Computed values

crystal, space group, functional, enthalpy of mixing ΔH_mix from the I-4 end members Si5CGe4 and Sn5CGe4 [meV per atom]
Sn4SiCGe4, P1, GFN1-xTB (tight binding), -70.68